First-principles data

Within DFT-r2SCAN, orthorhombic La<sub>2</sub>GaSi<sub>2</sub> (Immm, no. 71) is found to have a bulk modulus of 66 GPa.